When CeBiOSe2 (space group P4/nmm) is calculated with HSE06, the computed band gap is 0.0 eV.

When CaS3O10 (space group P21/c) is calculated with HSE06, the computed band gap is 7.3 eV.

When InCsF3 (space group Fm-3m) is calculated with r²SCAN, the computed band gap is 3.3 eV.

We ran HSE06 on CsAsSe2 (space group Pbca) and found that its computed band gap is 2.0 eV.